DFT results

| Crystal | Space group | Method | Remark | Result |
|---|---|---|---|---|
| CdZn2SeTe2 | P3m1 | Stillinger-Weber (force field) | - | volume of the unit cell (6 atoms) 168.2 Å³ |
| Pb3Se2Br2 | C2/m | HSEsol | - | volume of the unit cell 477.4 Å³; number of formula units Z 2; volume per atom 34.10 Å³ |
| Mo7C2 | P21/c | r²SCAN | - | volume of the unit cell (Z = 8) 974.2 Å³; volume per atom 13.53 Å³ |
| Sc6CS2 | P21/c, No. 14 | r²SCAN | - | volume of the unit cell (Z = 2) 336.6 Å³ |
| BiVO5 | C2/c | r²SCAN | - | volume of the unit cell (Z = 4) 439.9 Å³; volume per atom 15.71 Å³ |
| WTiLi2O6 | Pmm2, No. 25 | GGA-PBE | - | volume of the unit cell 120.8 Å³; number of atoms in the cell 10; volume per atom 12.08 Å³ |
| gallium phosphide (GaP) | - | PBE+D3 | - | volume of the unit cell (Z = 4) 167.4 Å³ |
| CuPt4Co3 | P4/mmm, No. 123 | r²SCAN | - | volume of the unit cell 107.0 Å³; number of formula units Z 1 |
| Sr2AgLiTe2F2 | P-4m2, No. 115 | DFT-LDA | - | volume of the unit cell 165.6 Å³; number of atoms in the cell 8 |
| Pt4Ag | P-1 | EAM (force field) | - | volume of the unit cell (5 atoms) 75.37 Å³ |
| Pb2Hg2MgSe5 | I-4m2, No. 119 | GGA-PBEsol | - | volume of the unit cell (Z = 2) 636.1 Å³; volume per atom 31.81 Å³ |
| GaRhCa2 | R3m, No. 160 | r²SCAN+rVV10 | - | volume of the unit cell (hexagonal axes) 337.0 Å³; number of atoms in the cell 12 |
| Mo4Ti4C3N | I4mm, No. 107 | HSE | - | volume of the unit cell (24 atoms) 290.3 Å³ |
| B7P3As2Sb2 | R3m | GGA-PBEsol | - | volume of the unit cell (hexagonal axes, Z = 3) 582.1 Å³ |
| cubic perovskite calcium zirconate | - | r²SCAN | - | volume of the unit cell (5 atoms) 69.40 Å³ |
| LiVPO4 | Cmcm | PBE+U | - | volume of the unit cell 292.9 Å³; number of atoms in the cell 28 |
| InAl3P2As2 | P1, No. 1 | PET-OMAD-S+D3(BJ) (machine-learned potential) | - | volume of the unit cell 354.5 Å³; number of formula units Z 2 |
| Al3Co5FeSi3 | Imm2, No. 44 | r²SCAN | doubtful | volume of the unit cell (Z = 2) 258.6 Å³ |
| Ta12Li3O31 | Pm, No. 6 | r²SCAN | - | volume of the unit cell 588.3 Å³; number of atoms in the cell 46 |
| Ti13Mg3C8 | Pm-3m, No. 221 | r²SCAN | - | volume of the unit cell (48 atoms) 646.6 Å³ |
| AlIn2As2Sb | P3m1, No. 156 | r²SCAN | - | volume of the unit cell (6 atoms) 172.4 Å³ |
| laitakarite (Bi4Se3) | R-3m, No. 166 | optB86b-vdW | - | volume of the unit cell (hexagonal axes) 640.9 Å³; number of atoms in the cell 21 |
| Na8S3 | P-3m1 | GGA-PBEsol | - | volume of the unit cell (Z = 1) 288.4 Å³ |
| Ca11Si6C6 | P21/c | HSE | - | volume of the unit cell (46 atoms) 997.7 Å³ |
| IrMnZr2Si2 | Pmn21, No. 31 | r²SCAN | - | volume of the unit cell 193.0 Å³; number of atoms in the cell 12 |
| Ni3CoSi8 | Cmmm, No. 65 | SevenNet-l3i5 (machine-learned potential) | - | volume of the unit cell 315.7 Å³; number of formula units Z 2 |
| In2Al2As3Sb | R3m | MS1 | - | volume of the unit cell (hexagonal axes, 24 atoms) 655.0 Å³; volume per atom 27.29 Å³ |
| MoVKO6 | Cc, No. 9 | r²SCAN | - | volume of the unit cell (36 atoms) 532.1 Å³; volume per atom 14.78 Å³ |
| TaK2FrO4 | I-42m, No. 121 | HSE | - | volume of the unit cell 359.4 Å³; number of formula units Z 2 |
| Pt3Mg5 | I4/mcm, No. 140 | GGA-PBEsol | - | volume of the unit cell (32 atoms) 553.1 Å³ |
| NiPdFeMn | Pmmm, No. 47 | SevenNet-l3i5 (machine-learned potential) | - | volume of the unit cell 50.75 Å³; number of atoms in the cell 4 |
| Rb2TeO2F4 | I4/m, No. 87 | SevenNet-l3i5 (machine-learned potential) | - | volume of the unit cell 374.2 Å³; number of atoms in the cell 18; volume per atom 20.79 Å³ |